Benchmark for corundum-type Ti2O3 (R-3c)

Poisson's ratio. Calculations give 0.326 with revPBE+D3, 0.317 with r²SCAN+D4, 0.325 with rVV10, 0.32 with GGA-PBE, 0.301 with HSEsol, 0.325 with rev-vdW-DF2, 0.33 with PBE0, 0.321 with SCAN, 0.336 with LDA, 0.316 with HSE06+D3, 0.314 with revPBE, 0.329 with GGA-PBEsol, 0.313 with BLYP and 0.316 with r²SCAN. Measurements give 0.302 (α-Al2O3 type, 296 K, Hill average of single-crystal constants, ultrasonic pulse).

Thermal expansion at 300 K. Calculations give 5.1 10⁻⁶/K with a learned potential, quasi-harmonic to first order, on a structure that the potential relaxed and DFT didn't, 5.9 10⁻⁶/K with r²SCAN+rVV10, fully quasi-harmonic and 5.8 10⁻⁶/K with r²SCAN+rVV10, quasi-harmonic to first order. In the lab it is -5.8 10⁻⁶/K (along a, 283 to 333 K) and 26 10⁻⁶/K (along c, 283 to 333 K).

Longitudinal speed of sound. Calculations give 8.81 km/s with SCAN, 8.65 km/s with GGA-PBEsol, 8.51 km/s with GGA-PBE, 8.58 km/s with PBE+D3, 8.57 km/s with rVV10, 7.93 km/s with r²SCAN+U, 7.779 km/s with MACE-MPA-0 (machine-learned potential), 8.83 km/s with r²SCAN, 8.45 km/s with BLYP, 8.85 km/s with r²SCAN+D4, 8.64 km/s with vdW-DF-cx, 8.62 km/s with AM05, 8.44 km/s with vdW-DF2 and 8.81 km/s with LDA. In the lab it is 8.535 km/s (α-Al2O3 type, 296 K, Hill average of single-crystal constants, ultrasonic pulse) and 8.523 km/s (α-Al2O3 type, 300 K, Hill average of single-crystal constants, ultrasonic pulse).

Heat capacity at 300 K. Calculations give 93.5 J/(K mol Ti2O3) with a learned potential, quasi-harmonic to first order, at constant pressure, without any electrons' part, on a structure that the potential relaxed and DFT didn't and 97.5 J/(K mol Ti2O3) with r²SCAN+rVV10, quasi-harmonic to first order, at constant pressure. In the lab it is 97.4 J/(mol K) (heat capacity, 298 K) and 96.14 J/(mol K) (heat capacity, s-A (low-temperature), 298 K).

Cohesive energy. Calculations give 6.74 eV/atom with r²SCAN, 6.87 eV/atom with GGA-PBE and 6.9 eV/atom with r²SCAN+rVV10. Experiment gives 6.641 eV per atom (heats of formation), 6.7 eV per atom (heat of atomization of crystalline solid) and 6.666 eV per atom.

Shear modulus. Calculations give 90.3 GPa with AM05, 89 GPa with GGA-PBEsol, 88.8 GPa with optB86b-vdW, 89.3 GPa with HSE06+D3, 110 GPa with HSE, 85 GPa with revPBE, 78.1 GPa with PBE0, 88.7 GPa with rev-vdW-DF2, 86.8 GPa with GGA-PBE, 92.4 GPa with LDA, 88 GPa with revPBE+D3, 88 GPa with revTPSS, 88 GPa with PBE+D3 and 97 GPa with r²SCAN. Measurements give 94.51 GPa (α-Al2O3 type, 296 K, Hill average of single-crystal constants, ultrasonic pulse) and 94.5 GPa.